Compound  Space group  Method  Remark  Result
cubic Laves phase Cr2Ti  -  HSE06 hybrid DFT  -  volume of the conventional unit cell (24 atoms) 311.3 Å³; volume per atom 12.97 Å³
Al4GaGe3Te4  Pmn21  r²SCAN+rVV10  -  volume of the conventional unit cell (24 atoms) 669.8 Å³
Sr2EuWO6 (strontium europium tungsten oxide)  P21/c  r2SCAN meta-GGA  -  volume of the conventional unit cell (20 atoms) 290.4 Å³; volume per atom 14.52 Å³
Ni2PSbS2  P21  SevenNet-l3i5 (machine-learned potential)  -  volume of the conventional unit cell 192.2 Å³; number of formula units Z 2
Sc3HfZr2P6 (scandium hafnium zirconium phosphide)  C2/m  r2SCAN meta-GGA  -  volume of the conventional unit cell (24 atoms) 443.2 Å³
MnNi6As (manganese nickel arsenide)  Fm-3m  r²SCAN+rVV10  -  volume of the conventional unit cell 354.9 Å³; number of formula units Z 4
MgZrCl3 (magnesium zirconium chloride)  Cmcm  DFT (PBE)  doubtful: a missing or small moment may come from starting with too little spin, or none  volume of the conventional unit cell 423.3 Å³; number of atoms in the cell 20
Fe2Pt2Ni3  C2/m  EAM (force field)  -  volume of the conventional unit cell (14 atoms) 164.1 Å³
intermetallic TbPdIn  P-62m  MACE-MPA-0 (machine-learned potential)  -  volume of the conventional unit cell 201.7 Å³; number of atoms in the cell 9
In3GaP4 (indium gallium phosphide)  P-43m  DFT (PBEsol)  -  volume of the conventional unit cell 191.8 Å³; number of formula units Z 1; volume per atom 23.98 Å³
Rb2ScSbSe4  P2/m  vdW-DF-cx  -  volume of the conventional unit cell (8 atoms) 232.2 Å³
zinc-blende indium phosphide  F-43m  DFT (PBEsol)  -  volume of the conventional unit cell 202.6 Å³; number of formula units Z 4
CsRbV2P4 (cesium rubidium vanadium phosphide)  F-43m  r2SCAN meta-GGA  -  volume of the conventional unit cell (32 atoms) 1033 Å³
TiZr3N4H4  I4mm  PET-MAD-S 1.6 (machine-learned potential)  -  volume of the conventional unit cell (24 atoms) 271.1 Å³
zinc-blende ZnSe  F-43m  r2SCAN meta-GGA  -  volume of the conventional unit cell (Z = 4) 181.9 Å³
NbCrSe2 (niobium chromium selenide)  P-6m2  MACE-MPA-0 (machine-learned potential)  not the ground state  volume of the conventional unit cell (Z = 1) 89.47 Å³; volume per atom 22.37 Å³
Ti5Fe4Rh  P4/mmm  DFT (PBEsol)  -  volume of the conventional unit cell 128.1 Å³; number of formula units Z 1; volume per atom 12.81 Å³
CdZnS2 (cadmium zinc sulfide)  P-4m2  PET-OMat-S (machine-learned potential)  -  volume of the conventional unit cell 92.08 Å³; number of atoms in the cell 4
PtAu6In  Amm2  r2SCAN meta-GGA  -  volume of the conventional unit cell (Z = 2) 281.0 Å³
Hf2TiVN4 (hafnium titanium vanadium nitride)  P4mm  r2SCAN meta-GGA  -  volume of the conventional unit cell 84.19 Å³; number of formula units Z 1; volume per atom 10.52 Å³
SnMg2S2Te  P3m1  DFT (PBEsol)  -  volume of the conventional unit cell 132.8 Å³; number of atoms in the cell 6; volume per atom 22.13 Å³
Pb3B2O6  P-1  HSE06 hybrid DFT  -  volume of the conventional unit cell 350.2 Å³; number of atoms in the cell 22
PdTa2O6 (palladium tantalum oxide)  P42/mnm  r2SCAN meta-GGA  -  volume of the conventional unit cell (18 atoms) 217.4 Å³
Rb2SnMg2Te4  C2/m  r2SCAN meta-GGA  -  volume of the conventional unit cell (Z = 2) 659.3 Å³